Calculated properties

Task: estimate the r2SCAN+rVV10 result for Cu2GaSnTe4 in I-42m.
Answer: unscreened Drude plasma frequency ħω_p 2.35 eV, smallest principal value of unscreened ħω_p 0.96 eV, energy of the lowest plasmon mode 15.44 eV, interband absorption onset energy 0.65 eV, solar absorptance at zero transmittance 65 % and visible transmittance T_vis at a film thickness of 10 nm 43 %